Simulation summary

CuAg in Fd-3m
functional: EAM (force field)
lowest Γ-point phonon frequency excluding acoustic modes (imaginary reported as negative): 64.95 cm-1

F-43m NbRuSb(110) on F-43m TiNiSn(110)
functional: r2SCAN+rVV10 with HSE06 band edges
valence band lineup (NbRuSb measured from TiNiSn): 0.06 eV
conduction band lineup (NbRuSb measured from TiNiSn): 0.46 eV

AgPdAuO4 in Imma
functional: DFT (r2SCAN)
shortest Pd–O distance: 2.01 Å
shortest Au–O distance: 2.05 Å
shortest Ag–O distance: 2.19 Å

HfGeF6 in Fm-3m
functional: DFT (r2SCAN)
modulus of rigidity (G): 17.7 GPa
Young's modulus: 48.7 GPa
Poisson's coefficient ν: 0.38
D_calc: 3.98 g/cm³
hydrostatic bulk modulus: 65.0 GPa
universal anisotropy factor A_U: 8.5

CsKH2Br4 in I422
functional: OFR2
computed E_g: 4.76 eV

CrAl2 in Pnma
functional: DFT (r2SCAN)
modulus of rigidity (G): 72.8 GPa
Young's modulus: 176 GPa
Poisson's coefficient ν: 0.21
D_calc: 3.97 g/cm³
hydrostatic bulk modulus: 100 GPa
universal anisotropy factor A_U: 0.60

TiVGaAl in Pmmm
functional: HISS
transverse sound velocity v_t of the polycrystalline aggregate: 3.843 km/s
Debye temperature (elastic): 518.7 K

Zn3BeSe4 in I-42m, holes
functional: r2SCAN with spin–orbit coupling
600 K Seebeck coefficient when doped to 1e+18 carriers per cubic centimeter: 609 uV/K
600 K Seebeck coefficient when doped to 1e+19 carriers per cubic centimeter: 412 uV/K
600 K Seebeck coefficient when doped to 1e+20 carriers per cubic centimeter: 225 uV/K
600 K Seebeck coefficient when doped to 1e+21 carriers per cubic centimeter: 92 uV/K

(110)-oriented Mg8La surface in I4/mmm, 13.6 Å thick
functional: DFT (LDA)
work function Φ: 3.52 eV

K2Tl3Cl5 in C2/m
functional: r2SCAN+rVV10
average volume per atom: 30.9 Å³/atom

NbW2Mo4 in C2/m, under uniaxial strain of +0.8% in the [001] direction
functional: PET-MAD-S 1.6 (machine-learned potential)
average volume per atom: 16.2 Å³/atom

Ni4Rh4Cu in I4/mmm
functional: DFT (r2SCAN)
V_zz(Ni): -0.87 ×10²¹ V/m²
(V_xx − V_yy)/V_zz at the Ni site: 0.98
modulus of the nickel nuclear quadrupole coupling e²Qq/h: 3.43 MHz
position of the highest-frequency peak in the nickel NQR spectrum: 1.97 MHz
V_zz(Rh): 1.46 ×10²¹ V/m²
(V_xx − V_yy)/V_zz at the Rh site: 0.21